DFT results

AgIn3 [I4/mmm] by PBEsol => unit-cell volume (8 atoms) 178.9 Å³
Ba3O4 [C2/m] by r²SCAN => unit-cell volume 1089 Å³, number of atoms in the cell 56